| Formula | Symmetry | Functional | Result |
|---|---|---|---|
| Li(NH3)I | Cmc21 | HSE06 with spin-orbit coupling | spin splitting at the conduction edge in HSE06 0.000 meV; band gap with spin-orbit coupling in HSE06 4.91 eV; share of the valence edge's spins on one axis in HSE06 100 %; spin splitting at the valence edge in HSE06 2 meV; Rashba coefficient of the conduction edge in HSE06 0.01 eV Å; Rashba coefficient of the valence edge in HSE06 0.11 eV Å |
| monoclinic AgHg₂Te₂I | Cm | HSE06 with spin-orbit coupling | spin splitting at the conduction edge in HSE06 38 meV; linear coefficient of the conduction edge's spin splitting in HSE06 2.14 eV Å; share of Rashba's pattern in the conduction edge's spins in HSE06 93 %; share of the conduction edge's spins on one axis in HSE06 75 %; overall share of the conduction edge's spins on one axis in HSE06 74 %; valley splitting of the valence edge in HSE06 0.000 meV |